First-principles data

1. YAgP2S6 (P-31c): r2SCAN+rVV10 shifted to the HSE06 gap long-wavelength refractive index 2.41, high-frequency dielectric constant 5.79, n(589 nm) 2.53, birefringence in the long-wavelength limit 0.223, refractive-index anisotropy at 589 nm 0.262, Abbe value 15
2. RbPu₄O₁₂ (C2/m): r2SCAN shifted to the HSE06 gap long-wavelength refractive index 2.36, high-frequency dielectric constant 5.56, n(589 nm) 2.30, birefringence in the long-wavelength limit 0.107, refractive-index anisotropy at 589 nm 0.930, photon energy at which the direct absorption coefficient reaches 1 μm⁻¹ 1.57 eV
3. RbSnBrCl₂ (P2₁/m): r2SCAN+rVV10 shifted to the HSE06 gap long-wavelength refractive index 1.94, high-frequency dielectric constant 3.75, n(589 nm) 2.03, birefringence in the long-wavelength limit 0.265, refractive-index anisotropy at 589 nm 0.369, Abbe value 12
4. V3IBr7 (Cm): r2SCAN+U+rVV10 shifted to the HSE06 gap long-wavelength refractive index 2.40, high-frequency dielectric constant 5.76, n(589 nm) 2.14, birefringence in the long-wavelength limit 0.511, refractive-index anisotropy at 589 nm 0.235, photon energy at which the direct absorption coefficient reaches 1 μm⁻¹ 1.24 eV
5. AgAl(SeO₃)₂ (Pna2₁): r2SCAN shifted to the HSE06 gap long-wavelength refractive index 1.90, high-frequency dielectric constant 3.63, n(589 nm) 1.94, birefringence in the long-wavelength limit 0.071, refractive-index anisotropy at 589 nm 0.079, Abbe value 35
6. XeF₄ (P2₁/c): r2SCAN+rVV10 shifted to the HSE06 gap long-wavelength refractive index 1.76, high-frequency dielectric constant 3.10, n(589 nm) 1.80, birefringence in the long-wavelength limit 0.369, refractive-index anisotropy at 589 nm 0.398, Abbe value 28
7. Ca5Sb3F (I4/mcm): r2SCAN+rVV10 shifted to the HSE06 gap long-wavelength refractive index 3.12, high-frequency dielectric constant 9.72, n(589 nm) 3.73, birefringence in the long-wavelength limit 0.216, refractive-index anisotropy at 589 nm 0.253, photon energy at which the direct absorption coefficient reaches 1 μm⁻¹ 1.10 eV
8. Cs2PtSb2 (Cmcm): r2SCAN+rVV10 shifted to the HSE06 gap long-wavelength refractive index 3.03, high-frequency dielectric constant 9.19, n(589 nm) 3.15, birefringence in the long-wavelength limit 0.354, refractive-index anisotropy at 589 nm 1.159, photon energy at which the direct absorption coefficient reaches 1 μm⁻¹ 1.44 eV
9. C₁₅H₁₇O₄P (P2₁): r2SCAN+rVV10 shifted to the HSE06 gap long-wavelength refractive index 1.72, high-frequency dielectric constant 2.97, n(589 nm) 1.77, birefringence in the long-wavelength limit 0.148, refractive-index anisotropy at 589 nm 0.174, Abbe value 19
10. Sr₄Th₃ZrN₈ (R3̄m): r2SCAN shifted to the HSE06 gap long-wavelength refractive index 2.64, high-frequency dielectric constant 6.99, n(589 nm) 2.93, birefringence in the long-wavelength limit 0.190, refractive-index anisotropy at 589 nm 0.022, photon energy at which the direct absorption coefficient reaches 1 μm⁻¹ 1.51 eV
11. Rb₃MnCl₇ (P4/mbm): r2SCAN+U+rVV10 shifted to the HSE06 gap long-wavelength refractive index 1.92, high-frequency dielectric constant 3.68, n(589 nm) 2.17, birefringence in the long-wavelength limit 0.021, refractive-index anisotropy at 589 nm 0.209, photon energy at which the direct absorption coefficient reaches 1 μm⁻¹ 1.90 eV
12. KAgSrCl₄ (P2₁/m): r2SCAN+rVV10 shifted to the HSE06 gap long-wavelength refractive index 1.71, high-frequency dielectric constant 2.93, n(589 nm) 1.74, birefringence in the long-wavelength limit 0.047, refractive-index anisotropy at 589 nm 0.050, Abbe value 41